According to r²SCANh, Bi2ZrTiO7 (P1) has a unit cell volume of 612.9 Å³ and a number of atoms in the cell of 44.

According to GGA-PBEsol, mercury indium selenide (HgIn$_{14}$Se$_{14}$) (No. 146) has a unit cell volume (hexagonal axes, Z = 3) of 2712 Å³.

According to LDA, the Ca-Ru-Al compound CaRu$_2$Al$_3$ (No. 123) has a unit cell volume of 94.96 Å³ and a number of formula units Z of 1.

According to r²SCAN, CaCdPF (P4/nmm) has a unit cell volume of 147.5 Å³ and a number of atoms in the cell of 8.

At the rMS-RPBEl level, rubidium thallium indium bromide (Rb$_2$TlInBr$_4$) (No. 10) shows a unit cell volume of 351.3 Å³ and a number of formula units Z of 1.

At the GGA-PBE level, TlInP$_2$Se$_6$ (No. 2) (remark: it relaxed far from the starting structure) shows a unit cell volume (20 atoms) of 621.0 Å³.

At the r²SCAN level, the Ta-Co-Ga compound TaCo$_4$Ga$_3$ (No. 123) shows a unit cell volume (Z = 1) of 99.36 Å³ and a volume per atom of 12.42 Å³.

At the r²SCAN level, beryllium gold scandium sulfide (BeAuScS$_3$) (No. 156) shows a unit cell volume (12 atoms) of 233.6 Å³.